First-principles data

BaY$_2$NiO$_5$ [Immm] | r2SCAN (remark: not the ground state) | unit cell volume (18 atoms): 245.7 Å³
UB$_4$ [P4/mbm] | LAK | volume of the unit cell (20 atoms): 205.8 Å³
PdAu$_2$In [F-43m] | PET-OMAD-S (machine-learned potential) | unit-cell volume: 272.7 Å³ | number of formula units Z: 4 | volume per atom: 17.05 Å³
RbLi4F5 [Cmcm] | r2SCAN0 | cell volume V: 419.6 Å³ | number of atoms in the cell: 40